Simulation summary

When non-crystalline Ge–Si–Se (13 at.% Ge, 16 at.% Si and 71 at.% Se) is calculated with r²SCAN+D3 (remark: a learned potential made the glass), the formation energy is -0.257 eV/atom.
We ran r2SCAN on non-crystalline SiLaTiOx (Si:La:Ti = 49:46:5) (remark: a learned potential made the glass) and found that its formation energy is -3.344 eV/atom.
We ran r2SCAN on non-crystalline Si-Ti-O-N (cation ratio Si:Ti = 95:5, N/(N+O) = 0.12) (remark: a learned potential made the glass) and found that its formation energy is -2.642 eV/atom.
When non-crystalline Ga–As–S (13 at.% Ga, 22 at.% As and 65 at.% S) is calculated with r²SCAN+D3 (remark: a learned potential made the glass), the formation energy is -0.226 eV/atom.
When non-crystalline SiAlOx (Si:Al = 56:44) is calculated with r2SCAN (remark: a learned potential made the glass), the formation energy is -2.969 eV/atom.
When non-crystalline SrSiAlOx (Sr:Si:Al = 44:37:19) is calculated with r2SCAN (remark: a learned potential made the glass), the formation energy is -3.170 eV/atom.
We ran r²SCAN+rVV10 on non-crystalline Sb–Se (31 at.% Sb and 69 at.% Se) (remark: a learned potential made the glass) and found that its formation energy is -0.116 eV/atom.
We ran r2SCAN on non-crystalline AlSiYScOx (Al:Si:Y:Sc = 75:10:10:5) (remark: a learned potential made the glass) and found that its formation energy is -3.208 eV/atom.
We ran r2SCAN on amorphous Si71Ta29 oxynitride with 23% N (remark: a learned potential made the glass) and found that its formation energy is -2.406 eV/atom.
When non-crystalline Ga–As–Se (8 at.% Ga, 31 at.% As and 61 at.% Se) is calculated with r²SCAN+D3 (remark: a learned potential made the glass), the formation energy is -0.127 eV/atom.